Calculated properties

r2SCAN+SOC gives electrons as charge carriers in orthorhombic La2LiHO3 (space group Immm, #71) a Seebeck coefficient at 900 K (doping 1e+18 per cm³) of -651 μV/K, a Seebeck coefficient at 900 K (doping 1e+19 per cm³) of -453 μV/K, a Seebeck coefficient at 900 K (doping 1e+20 per cm³) of -257 μV/K and a Seebeck coefficient at 900 K (doping 1e+21 per cm³) of -79 μV/K. r2SCAN meta-GGA predicts that TiV4Fe5 (space group P4/mmm) has a field gradient Vzz (Ti) of -0.14 ×10²¹ V/m², a field gradient's asymmetry (Ti) of 0.00, a quadrupole coupling size (Ti) of 0.806 MHz and a highest NQR line (Ti) of 0.173 MHz. r2SCAN+rVV10 gives cubic N2H8PuCl6 (space group Fm-3m, #225) a nearest neighbours (N–H) of 1.03 Å and a nearest neighbours (Pu–Cl) of 2.58 Å. r2SCAN meta-GGA gives YbCl2 (space group Pbca) an elastic constant (C11) of 67.2 GPa, an elastic constant (C12) of 19.5 GPa, an elastic constant (C13) of 24.7 GPa, an elastic constant (C22) of 51.6 GPa, an elastic constant (C23) of 29.6 GPa and an elastic constant (C33) of 77.6 GPa.